Simulation summary

crystal; space group; functional; result
tetragonal SnZnNa2S4; No. 121; DD-r²SCANH with spin-orbit coupling; DD-r²SCANH direct–fundamental gap difference Eg,dir − Eg 0.16 eV
Na2Lu2B2TeO10; P21/c; r2SCAN; "density of states effective mass for electrons 0.67 mₑ; 300 K effective density of conduction-band states NC 1.4e+19 cm⁻³; splitting between the lowest and second-lowest conduction bands 0.65 eV; hole effective mass mp* 20 mₑ; effective hole mass for density of states calculations 21 mₑ; Nv at 300 K 2.5e+21 cm⁻³"